First-principles data

crystal; symmetry; case; theory; minimum of the magnetic-ion character at the VBM and at the CBM (DMFT, 0 if gapless or if the gap is set by a wide band) [%]
rhombohedral Pd3NiSr2; No. 166; double counting: fixed, bands: r2scan, kelvin: 600; r2SCAN+DMFT at 600 K with a fixed double counting; 0.00